DFT results

| Compound | Symmetry | System | Method | Result | observed |
|---|---|---|---|---|---|
| HgC4N2H4Cl2 | Imma | - | hybrid DFT (HSE06) | calculated minimum direct energy gap 3.57 eV; calculated band gap with SOC 3.39 eV; calculated minimum direct band gap with spin-orbit coupling 3.54 eV | - |
| β-Cu$_{3}$Ti | - | - | DFT (r2SCAN) | Δa/a$_{0}$ in percent at a ΔV/V$_{0}$ of 1% 0.34; Δb/b (%) per 1% ΔV/V 0.35; relative change in cell parameter c (%) for a relative volume change of 1% 0.31 | - |
| RuSi(110) covered by trigonal SiO$_{2}$(01$\bar{1}$1) | - | - | r2SCAN+rVV10 | shortest nearest-neighbor distance across the interface 1.68 Å | - |
| orthorhombic PtSc$_{3}$C | Imma, no. 74 | - | DFT (r2SCAN) | imaginary part of the dielectric constant due to interband transitions at 0.5 eV 50; imaginary part of the dielectric constant due to interband transitions at 0.75 eV 39; imaginary part of the dielectric constant due to interband transitions at 1 eV 26; imaginary part of the dielectric constant due to interband transitions at 1.25 eV 14; imaginary part of the dielectric constant due to interband transitions at 1.5 eV 9.5; imaginary part of the dielectric constant due to interband transitions at 2 eV 12 | - |
| orthorhombic Ti$_{3}$GeO$_{8}$ | C222, no. 21 | holes | r2SCAN+SOC | highest power factor normalised by the relaxation time at room temperature 14 ×10¹⁰ W/(m K² s); highest power factor normalised by the relaxation time at 600 K 36 ×10¹⁰ W/(m K² s); highest power factor normalised by the relaxation time at 900 K 53 ×10¹⁰ W/(m K² s) | - |
| rhombohedral PtZnBa$_{3}$O$_{6}$ | R$\bar{3}$c, no. 167 | - | DFT (r2SCAN) | effective mass of electrons 7.20 m₀ | - |
| La3ScSn2 | Immm | - | DFT (r2SCAN) | La 5d contribution to N(E$_{F}$) in states per eV per La atom 0.75; La 4f contribution to N(E$_{F}$) in states per eV per La atom 0.084; Sc 3d contribution to N(E$_{F}$) in states per eV per Sc atom 0.99; Sn 5s contribution to N(E$_{F}$) in states per eV per Sn atom 0.009; Sn 5p contribution to N(E$_{F}$) in states per eV per Sn atom 0.17 | - |
| tetragonal CoW$_{4}$Nb$_{5}$ | P4/mmm, no. 123 | - | SevenNet-l3i5 (machine-learned potential) | G$_{VRH}$ 47.19 GPa; VRH Young's modulus 132.5 GPa; stiffness matrix element C11 283.7 GPa; stiffness matrix element C12 203.7 GPa; stiffness matrix element C13 200.8 GPa; stiffness matrix element C33 285.3 GPa | - |
| Ta2O5 | C2/m | +4.5% shear strain between [001] and [010] | DFT (PBEsol) | calculated band-gap energy 3.13 eV | unstrained Ta2O5 (phase not stated): band gap = 3.9 eV |
| rhombohedral Ga$_{4}$Rh$_{2}$NiLa | R$\bar{3}$m, no. 166 | - | DFT (r2SCAN) | ħω_p (intraband, unscreened) 4.48 eV; minimum unscreened ħω_p over polarizations 2.67 eV; energy of the lowest plasmon mode 14.19 eV; −Re(ε)/Im(ε) at a wavelength of 633 nm 0.18; solar energy absorption of an opaque layer 42 %; visible transmittance T$_{vis}$ at a film thickness of 10 nm 32 % | - |
| orthorhombic Ni$_{2}$CoV$_{3}$Si$_{3}$ | Amm2, no. 38 | - | DFT (PBEsol) | theoretical density 6.44 g/cc; E$_{compound}$ − E$_{competing}$ phases 42 meV per atom; total DOS at the Fermi energy 0.75 per eV per atom | - |
| rhombohedral Sr$_{2}$AsI | R$\bar{3}$m, no. 166 | - | SevenNet-l3i5 (machine-learned potential) | average volume per atom 36.6 Å³/atom | - |